r2SCAN gives LaCrB4 (space group Pbam) a mean La Bader volume of 17.6 Å^3, a mean Cr Bader volume of 10.1 Å^3 and a mean B Bader volume of 9.6 Å^3.
HSE06 predicts that Li2Mn3I8 (space group R-3m) has a maximum absolute local magnetic moment on Mn (atomic-sphere integration) of 4.63 μB.